Computed values

DD-RSH-CAM run on antimonselite (diantimony triselenide), magnesium incorporated on the antimony sublattice (MgSb), site 4c at 0.03 0.25 0.17 finished: transition level (-1/+1) above Ev = 0.42 eV, transition level (-1/+1) below Ec = 0.96 eV
DD-RSH-CAM run on monoclinic Ag2InGaTe2Se2 [C2], tellurium vacancy (VTe) (remark: further charges may be stable) finished: transition level (0/+2) above Ev = 0.57 eV, transition level (0/+2) below Ec = 0.90 eV
r²SCAN with HSE06 band edges run on In3GaP4 [P-43m], P vacancy (remark: further charges may be stable) finished: transition level (+1/+3) above Ev = 0.10 eV, transition level (+1/+3) below Ec = 1.47 eV, transition level (-1/+1) above Ev = 1.08 eV, transition level (-1/+1) below Ec = 0.49 eV
HSE run on tetragonal ZnBeGe2N4 [I-4], lithium incorporated on the zinc sublattice (LiZn) (remark: further charges may be stable) finished: acceptor level (-1/0) above Ev = 0.47 eV, acceptor level (-1/0) below Ec = 3.36 eV
r²SCAN+rVV10 with HSE06 band edges run on cubic Ga4Sb3As [P-43m], oxygen incorporated on the arsenic sublattice (OAs) finished: donor level (0/+1) above Ev = 0.23 eV, donor level (0/+1) below Ec = 0.24 eV, acceptor level (-1/0) above Ev = 0.30 eV, acceptor level (-1/0) below Ec = 0.17 eV
HSE run on cubic lithium hydride [Fm-3m], hydrogen vacancy (VH) finished: donor level (0/+1) above Ev = 2.80 eV, donor level (0/+1) below Ec = 1.17 eV, acceptor level (-1/0) above Ev = 3.92 eV, acceptor level (-1/0) below Ec = 0.05 eV
r²SCAN+rVV10 with HSE06 band edges run on tetragonal BaGaAlTe4 [P4/nbm], silicon incorporated on the gallium sublattice (SiGa) finished: donor level (0/+1) above Ev = 1.55 eV, donor level (0/+1) below Ec = 0.12 eV
r²SCAN with HSE06 band edges run on CdAsP [I212121], C on P's site finished: transition level (-1/+1) above Ev = 0.38 eV, transition level (-1/+1) below Ec = 0.77 eV
r²SCAN run on cubic yttrium sesquioxide, oxygen interstitial (O_i) finished: double donor level (+1/+2) above Ev = -0.40 eV, donor level (0/+1) above Ev = 0.09 eV, transition level (-2/0) above Ev = 1.22 eV
r²SCAN with HSE06 band edges run on orthorhombic Ba4AgAuO6 [Cmcm], silver on the barium site (AgBa), site 8e at 0.35 0 0 finished: acceptor level (-1/0) above Ev = 0.66 eV, acceptor level (-1/0) below Ec = 2.40 eV, transition level (-3/-1) above Ev = 2.27 eV, transition level (-3/-1) below Ec = 0.79 eV
HSE run on rhombohedral Sc3InS6 [R3], scandium vacancy (VSc), site 3a at 0 0 0 finished: transition level (+1/+3) above Ev = 0.68 eV, transition level (+1/+3) below Ec = 1.72 eV
HSE run on orthorhombic CsHoZnTe3 [Cmcm], barium incorporated on the cesium sublattice (BaCs) (remark: further charges may be stable; 4f levels left out) finished: transition level (-1/+1) above Ev = 1.95 eV, transition level (-1/+1) below Ec = 0.12 eV
r²SCAN run on alpha-quartz silicon(IV) oxide [P3221], vacancy-phosphorus pair (VO–PSi) (remark: P_Si–v_O(+3) may not be converged; the host may rearrange around P_Si–v_O(+2)) finished: triple donor level (+2/+3) above Ev = 0.01 eV
HSE run on rhombohedral YBiO3 [R3c], nitrogen incorporated on the oxygen sublattice (NO) (remark: further charges may be stable) finished: transition level (-1/+3) above Ev = 1.17 eV, transition level (-1/+3) below Ec = 3.13 eV
HSE run on trigonal Sr3Al3Ge2SbO14 [P321], gallium incorporated on the germanium sublattice (GaGe) finished: donor level (0/+1) above Ev = 0.69 eV, donor level (0/+1) below Ec = 4.77 eV, acceptor level (-1/0) above Ev = 1.29 eV, acceptor level (-1/0) below Ec = 4.17 eV
DD-RSH-CAM run on monoclinic Mg5CdO6 [C2/m], oxygen vacancy (VO), site 8j at 0.24 0.18 0.24 (remark: further charges may be stable) finished: double donor level (+1/+2) above Ev = 3.37 eV, double donor level (+1/+2) below Ec = 2.87 eV, donor level (0/+1) above Ev = 3.90 eV, donor level (0/+1) below Ec = 2.34 eV
r²SCAN with HSE06 band edges run on trigonal Mg4Sb2O9 [P-3c1], oxygen vacancy (VO), site 6f at 0.29 0 0.25 finished: double donor level (+1/+2) above Ev = 2.76 eV, double donor level (+1/+2) below Ec = 2.07 eV, donor level (0/+1) above Ev = 3.09 eV, donor level (0/+1) below Ec = 1.73 eV, acceptor level (-1/0) above Ev = 4.72 eV, acceptor level (-1/0) below Ec = 0.11 eV
HSE run on monoclinic hafnium triselenide [P21/m], nitrogen incorporated on the selenium sublattice (NSe), site 2e at 0.61 0.25 0.83 finished: donor level (0/+1) above Ev = 0.01 eV, donor level (0/+1) below Ec = 0.94 eV, acceptor level (-1/0) above Ev = 0.45 eV, acceptor level (-1/0) below Ec = 0.50 eV
HSE run on monoclinic Cu2In2Se3S [C2], fluorine incorporated on the sulfur sublattice (FS) finished: donor level (0/+1) above Ev = 0.88 eV, donor level (0/+1) below Ec = 0.00 eV
HSE run on α-Al2O3 [R-3c], Zn on Al's site next to interstitial Cu (remark: the host may rearrange around Zn_Al–Cu_i(-2); Zn_Al–Cu_i can rearrange into a lower defect) finished: transition level (-2/0) above Ev = 7.53 eV, transition level (-2/0) below Ec = 0.57 eV
HSE run on monoclinic hafnium(IV) oxide [P21/c], tantalum-magnesium pair (TaHf–MgHf) finished: double acceptor level (-2/-1) above Ev = 5.04 eV, double acceptor level (-2/-1) below Ec = 0.65 eV, triple acceptor level (-3/-2) above Ev = 5.62 eV, triple acceptor level (-3/-2) below Ec = 0.07 eV
HSE run on trigonal AlGeO3 [P-31m], carbon incorporated on the oxygen sublattice (CO) finished: transition level (+2/+4) above Ev = 0.22 eV, transition level (+2/+4) below Ec = 4.81 eV, double donor level (+1/+2) above Ev = 1.46 eV, double donor level (+1/+2) below Ec = 3.58 eV, donor level (0/+1) above Ev = 1.66 eV, donor level (0/+1) below Ec = 3.37 eV
HSE run on baghdadite (Ca3ZrSi2O9), lithium incorporated on the calcium sublattice (LiCa), site 4e at 0.36 0.08 0.39 (remark: further charges may be stable) finished: acceptor level (-1/0) above Ev = 0.64 eV, acceptor level (-1/0) below Ec = 5.70 eV
DD-RSH-CAM run on tetragonal beryllium monoxide [P42/mnm], fluorine incorporated on the oxygen sublattice (FO) finished: transition level (-1/+1) above Ev = 8.90 eV, transition level (-1/+1) below Ec = 2.44 eV